r²SCAN predicts that Pb2ZrGeO6 (space group R3m) has a unit cell volume (hexagonal axes) of 382.8 Å³, a number of formula units Z of 3 and a volume per atom of 12.76 Å³. r2SCAN+U gives strontium cobalt neptunium oxide (SrCoNpO5) (space group C2/c) a unit cell volume of 487.0 Å³ and a number of atoms in the cell of 32. PBE+D3 gives α-calcium fluoride a unit cell volume (Z = 4) of 165.5 Å³. PBE gives yttrium indium aluminum nitride (YInAlN3) (space group P3m1) a unit cell volume (Z = 1) of 72.69 Å³. r2SCAN+rVV10 predicts that RuTeF (space group P3m1) has a unit cell volume (Z = 1) of 55.34 Å³ and a volume per atom of 18.45 Å³. r²SCAN gives Nb3V3Ir2 intermetallic (space group R32) a unit cell volume (hexagonal axes) of 367.6 Å³ and a number of formula units Z of 3. SG4 gives MgMoPd6 intermetallic (space group P4/mmm) a unit cell volume of 117.6 Å³ and a number of atoms in the cell of 8. PBE predicts that TaTiSi2 (space group Cmmm) has a unit cell volume of 123.3 Å³ and a number of formula units Z of 2. rev-vdW-DF2 gives BaMgSn intermetallic (space group P4/nmm) a unit cell volume of 195.5 Å³ and a number of formula units Z of 2. HSE06 gives Nb4CoAg2 intermetallic (space group Cmmm) a unit cell volume (14 atoms) of 230.5 Å³. r²SCAN predicts that Au6CuIn2 intermetallic (space group P42/mnm) has a unit cell volume of 317.6 Å³, a number of formula units Z of 2 and a volume per atom of 17.64 Å³. PET-OMAD-S (machine-learned potential) gives LiGaS2 (space group I-42d) a unit cell volume (Z = 4) of 314.9 Å³. r²SCAN predicts that Sn5O(AsO4)6 (space group R-3) has a unit cell volume (hexagonal axes) of 1753 Å³ and a number of formula units Z of 3. r²SCAN predicts that Pd3CuAl intermetallic (space group Cmcm) has a unit cell volume of 276.6 Å³ and a number of atoms in the cell of 20. r²SCAN gives hafnium tin selenide (HfSnSe4) (space group Cmmm) a unit cell volume of 320.1 Å³ and a number of atoms in the cell of 12. r2SCAN+rVV10 gives Mg3Te2Se (space group Imm2) a unit cell volume of 368.9 Å³ and a number of atoms in the cell of 12. r²SCAN gives manganese nickel oxide (MnNiO2) (space group Cmmm) (remark: doubtful) a unit cell volume of 159.2 Å³, a number of formula units Z of 4 and a volume per atom of 9.947 Å³. EAM (force field) gives Ti2PdCu intermetallic (space group Pmm2) a unit cell volume of 63.34 Å³ and a number of formula units Z of 1. HSE06 predicts that tellurium disulfide (space group P41212) has a unit cell volume (Z = 4) of 332.5 Å³. r²SCAN gives magnesium iridium hydride (MgIrH4) (space group P4/mmm) a unit cell volume (6 atoms) of 53.52 Å³ and a volume per atom of 8.920 Å³. PBEsol predicts that tin lead mercury selenide (Sn4PbHgSe6) (space group C2/m) has a unit cell volume (Z = 2) of 626.0 Å³. PBE+D3(BJ) predicts that Bi7SbTe12 (space group R3m) has a unit cell volume (hexagonal axes) of 2000 Å³ and a number of atoms in the cell of 60. PBE gives Nb2CSi (space group Pmmn) a unit cell volume of 114.3 Å³, a number of atoms in the cell of 8 and a volume per atom of 14.28 Å³. GFN1-xTB (tight binding) gives In3AlGa2P3As3 (space group P31c) a unit cell volume of 577.5 Å³, a number of formula units Z of 2 and a volume per atom of 24.06 Å³.